At the r²SCAN level, RuTaO4 (Cmmm, #65) shows a ΔHf of -2.15 eV/atom.
At the r²SCAN level, Sr2GaSi3 (Pmm2, #25) shows a ΔHf of -0.46 eV/atom.
At the r²SCAN level, Sr3Au2O4 (P21/c, #14) shows a ΔHf of -2.07 eV/atom.
At the r2SCAN+rVV10 level, MgBe7Te8 (P213, #198) shows a ΔHf of -0.50 eV/atom.
According to MACE-MPA-0 (machine-learned potential), Y2Au2Te (P-6m2, #187) has a ΔHf of -0.98 eV/atom.
According to r²SCAN, YMgIr (Pnma, #62) has a ΔHf of -0.71 eV/atom.
According to r²SCAN, CuAu2NbTeSe3 (Cm, #8) has a ΔHf of -0.44 eV/atom.
According to r²SCAN, Na2Al2Se3 (C2/m) has a ΔHf of -1.12 eV/atom.
At the r²SCAN level, NaCd12In (Ima2, #46) shows a ΔHf of -0.03 eV/atom.
At the r2SCAN+rVV10 level, Hf3Te4S2 (P3m1, #156) shows a ΔHf of -1.23 eV/atom.
According to r2SCAN+U, Mg3MoO6 (R3, #146) (no spin) has a ΔHf of -2.62 eV/atom.
According to r²SCAN, Y2RuPtAl4 (Amm2, #38) has a ΔHf of -0.85 eV/atom.
At the MACE-MPA-0 (machine-learned potential) level, VNb3 (Fm-3m) shows a ΔHf of 0.04 eV/atom.
According to r²SCAN, Li8Ca5MgSi4N12 (C2/m) has a ΔHf of -1.12 eV/atom.
According to r²SCAN, PdAg3 (Pm-3m, #221) has a ΔHf of -0.07 eV/atom.
At the LDA level, hexagonal perovskite Ba5Ta4O15 shows a ΔHf of -3.39 eV/atom.
According to r²SCAN, GdLuAl2O6 (Pmn21, #31) has a ΔHf of -3.59 eV/atom.
According to r²SCAN, Ti3Nb2C4 (C2/m, #12) has a ΔHf of -0.92 eV/atom.
At the HSE06 level, In6WO12 (R-3, #148) shows a ΔHf of -1.72 eV/atom.
According to r2SCAN+U, Ba3Mn2PtO9 (R-3m, #166) has a ΔHf of -2.29 eV/atom.
At the MS1 level, W3Au (Pm-3n, #223) (remark: doubtful: it includes the strain energy of another functional's geometry) shows a ΔHf of 0.27 eV/atom.
At the r2SCAN+U level, Li4CuCo5O12 (C2/m, #12) shows a ΔHf of -1.39 eV/atom.
At the r²SCAN level, Mg3Rh4Sn4 (Immm) shows a ΔHf of -0.42 eV/atom.
According to r²SCAN, LiTlMg4Zn2O8 (I4/mmm, #139) has a ΔHf of -2.14 eV/atom.